According to r2SCAN, La3Sn [Pm-3m] has a formation energy from the elements of -0.56 eV/atom.

According to r2SCAN, ordered TiGe₀.₂₅Si₁.₇₅ [I2₁2₁2₁] has an average linear thermal expansivity at T = 300 K of 9.8 ×10⁻⁶ K⁻¹, a linear thermal expansivity α averaged over the range 300–1000 K of 10.9 ×10⁻⁶ K⁻¹, an α_L (full QHA, 300 K) of 10.3 ×10⁻⁶ K⁻¹, an electronic contribution to the thermal expansion coefficient of 0.1 ×10⁻⁶ K⁻¹, a thermodynamic Gruneisen parameter (300 K) of 1.61 and an isochoric temperature derivative of pressure at 300 K of 4.1 MPa/K.

According to r2SCAN, Ag₂PdIrF₈ [P-1] has an elastic stiffness constant C45 of -7.8 GPa, an elastic stiffness constant C46 of 0.3 GPa and an elastic stiffness constant C56 of -5.1 GPa.

According to HSE06, rock salt strontium monosulfide [Fm-3m] has a lattice parameter a of 6.030 angstrom. Measurements on it find a = 6.02 Å (298 K).